Calculated properties

We ran HSE06 + SOC on half-Heusler RuVSb [#216] and found that its undoped carriers of each sign (600 K) is 1.3e+16 per cm³ and its undoped carriers of each sign (900 K) is 8.2e+17 per cm³.